Calculated properties

HSE06 hybrid DFT gives V_La in a-La40O60 (arithmetic mean over sites) (remark: this method failed its lab check; a learned potential made the glass) an effective U for charge state -2 of -1.30 eV.
HSE06 hybrid DFT predicts that Si_Sc in a-Sc40O60 (arithmetic mean over sites) (remark: this method failed its lab check; a learned potential made the glass; only 1 of 6 sites gave a value) has an effective U for charge state 0 of -1.38 eV.
HSE06 hybrid DFT gives Ni_Si in a-Si33.33O66.67 (arithmetic mean over sites) (remark: this method failed its lab check; a learned potential made the glass; HSE06 spreads holes too much in silica; only 3 of 6 sites gave a value) an effective U for charge state -1 of 3.15 eV.
HSE06 hybrid DFT predicts that V_O in a-Al25Si12.5O62.5 (arithmetic mean over sites) (remark: this method failed its lab check; a learned potential made the glass; HSE06 spreads holes too much in silica) has an effective U for charge state +1 of -1.56 eV, an effective U for charge state 0 of 2.81 eV and an effective U for charge state -1 of -0.22 eV.
HSE06 hybrid DFT predicts that C_i in a-Zr18.18Al18.18O63.64 (arithmetic mean over sites) (remark: this method failed its lab check; a learned potential made the glass) has an effective U for charge state +3 of -1.54 eV, an effective U for charge state +2 of 1.45 eV, an effective U for charge state +1 of -0.16 eV, an effective U for charge state 0 of 0.29 eV, an effective U for charge state -1 of -0.14 eV and an effective U for charge state -2 of 1.02 eV.